Cu2LaSn2 (#11); r2SCAN; mean atoms-in-molecules (AIM) basin volume for La: 23.5 Å3; mean atoms-in-molecules (AIM) basin volume for Cu: 16.9 Å3; mean atoms-in-molecules (AIM) basin volume for Sn: 25.0 Å3
C13H11ClF3NO2 (#2); r²SCAN+rVV10; mean atoms-in-molecules (AIM) basin volume for C: 9.1 Å3; mean atoms-in-molecules (AIM) basin volume for H: 6.1 Å3; mean atoms-in-molecules (AIM) basin volume for O: 16.4 Å3; mean atoms-in-molecules (AIM) basin volume for N: 11.3 Å3; mean atoms-in-molecules (AIM) basin volume for Cl: 27.6 Å3; mean atoms-in-molecules (AIM) basin volume for F: 14.8 Å3
Ba3Cu2In9 (#71); r2SCAN; mean atoms-in-molecules (AIM) basin volume for Ba: 27.9 Å3; mean atoms-in-molecules (AIM) basin volume for Cu: 20.8 Å3; mean atoms-in-molecules (AIM) basin volume for In: 28.8 Å3
AgGa3Y2 (#69); r2SCAN; mean atoms-in-molecules (AIM) basin volume for Y: 16.4 Å3; mean atoms-in-molecules (AIM) basin volume for Ag: 24.2 Å3; mean atoms-in-molecules (AIM) basin volume for Ga: 22.7 Å3
FeMn2Nb3 (#123); r2SCAN; mean atoms-in-molecules (AIM) basin volume for Nb: 14.4 Å3; mean atoms-in-molecules (AIM) basin volume for Mn: 14.2 Å3; mean atoms-in-molecules (AIM) basin volume for Fe: 14.3 Å3
Al9Ir3Sr2 (#63); r2SCAN; mean atoms-in-molecules (AIM) basin volume for Sr: 17.4 Å3; mean atoms-in-molecules (AIM) basin volume for Ir: 39.7 Å3; mean atoms-in-molecules (AIM) basin volume for Al: 10.4 Å3
Ba2CuTaS6 (P-3m1); r2SCAN; mean atoms-in-molecules (AIM) basin volume for Ba: 26.0 Å3; mean atoms-in-molecules (AIM) basin volume for Cu: 10.0 Å3; mean atoms-in-molecules (AIM) basin volume for Ta: 11.5 Å3; mean atoms-in-molecules (AIM) basin volume for S: 25.6 Å3
C15H20O4 (#4); r²SCAN+rVV10; mean atoms-in-molecules (AIM) basin volume for C: 7.9 Å3; mean atoms-in-molecules (AIM) basin volume for H: 6.3 Å3; mean atoms-in-molecules (AIM) basin volume for O: 17.2 Å3
NaMgIrO4 (Imma); r2SCAN; mean atoms-in-molecules (AIM) basin volume for Na: 8.7 Å3; mean atoms-in-molecules (AIM) basin volume for Mg: 4.8 Å3; mean atoms-in-molecules (AIM) basin volume for Ir: 12.2 Å3; mean atoms-in-molecules (AIM) basin volume for O: 14.8 Å3
AuCu2In (#59); r2SCAN; mean atoms-in-molecules (AIM) basin volume for Cu: 12.5 Å3; mean atoms-in-molecules (AIM) basin volume for Au: 20.3 Å3; mean atoms-in-molecules (AIM) basin volume for In: 16.0 Å3
C20H18N4O15P2V4 (#2); r²SCAN+rVV10; mean atoms-in-molecules (AIM) basin volume for N: 12.6 Å3; mean atoms-in-molecules (AIM) basin volume for H: 5.5 Å3; mean atoms-in-molecules (AIM) basin volume for V: 7.6 Å3; mean atoms-in-molecules (AIM) basin volume for C: 10.1 Å3; mean atoms-in-molecules (AIM) basin volume for P: 2.8 Å3; mean atoms-in-molecules (AIM) basin volume for O: 17.1 Å3
CTa2 (#58); r2SCAN; mean atoms-in-molecules (AIM) basin volume for Ta: 15.0 Å3; mean atoms-in-molecules (AIM) basin volume for C: 11.3 Å3
AsHoPd (#62); r2SCAN; mean atoms-in-molecules (AIM) basin volume for Ho: 15.6 Å3; mean atoms-in-molecules (AIM) basin volume for Pd: 19.3 Å3; mean atoms-in-molecules (AIM) basin volume for As: 21.8 Å3
MgHf6Zr (Amm2); r2SCAN; mean atoms-in-molecules (AIM) basin volume for Mg: 6.5 Å3; mean atoms-in-molecules (AIM) basin volume for Hf: 25.1 Å3; mean atoms-in-molecules (AIM) basin volume for Zr: 21.6 Å3
Rh4CuAl3 (R-3m); r2SCAN; mean atoms-in-molecules (AIM) basin volume for Rh: 19.7 Å3; mean atoms-in-molecules (AIM) basin volume for Cu: 10.5 Å3; mean atoms-in-molecules (AIM) basin volume for Al: 5.0 Å3
CoPt3 (#25); r2SCAN; mean atoms-in-molecules (AIM) basin volume for Co: 10.3 Å3; mean atoms-in-molecules (AIM) basin volume for Pt: 16.0 Å3
GaNSbSc4 (#63); r2SCAN; mean atoms-in-molecules (AIM) basin volume for Sc: 12.0 Å3; mean atoms-in-molecules (AIM) basin volume for Ga: 35.5 Å3; mean atoms-in-molecules (AIM) basin volume for Sb: 38.9 Å3; mean atoms-in-molecules (AIM) basin volume for N: 13.8 Å3
C7H9N (P43); r²SCAN+rVV10; mean atoms-in-molecules (AIM) basin volume for C: 10.6 Å3; mean atoms-in-molecules (AIM) basin volume for H: 5.8 Å3; mean atoms-in-molecules (AIM) basin volume for N: 15.2 Å3
Au4Hf (#62); r2SCAN; mean atoms-in-molecules (AIM) basin volume for Hf: 12.6 Å3; mean atoms-in-molecules (AIM) basin volume for Au: 19.1 Å3
NpO6RbSb (#74); r²SCAN+U; mean atoms-in-molecules (AIM) basin volume for Rb: 30.6 Å3; mean atoms-in-molecules (AIM) basin volume for Np: 14.0 Å3; mean atoms-in-molecules (AIM) basin volume for Sb: 8.9 Å3; mean atoms-in-molecules (AIM) basin volume for O: 16.1 Å3
CsCoUS3 (Cmcm); r²SCAN+rVV10; mean atoms-in-molecules (AIM) basin volume for Cs: 35.6 Å3; mean atoms-in-molecules (AIM) basin volume for Co: 13.4 Å3; mean atoms-in-molecules (AIM) basin volume for U: 19.3 Å3; mean atoms-in-molecules (AIM) basin volume for S: 29.0 Å3
Sn2Ti5 (#12); r2SCAN; mean atoms-in-molecules (AIM) basin volume for Ti: 14.6 Å3; mean atoms-in-molecules (AIM) basin volume for Sn: 27.3 Å3
Ca2GaGe2 (#127); r2SCAN; mean atoms-in-molecules (AIM) basin volume for Ca: 14.4 Å3; mean atoms-in-molecules (AIM) basin volume for Ga: 26.8 Å3; mean atoms-in-molecules (AIM) basin volume for Ge: 28.4 Å3
Ca2GaO6Rh (#14); r2SCAN; mean atoms-in-molecules (AIM) basin volume for Ca: 11.1 Å3; mean atoms-in-molecules (AIM) basin volume for Ga: 6.8 Å3; mean atoms-in-molecules (AIM) basin volume for Rh: 10.1 Å3; mean atoms-in-molecules (AIM) basin volume for O: 12.0 Å3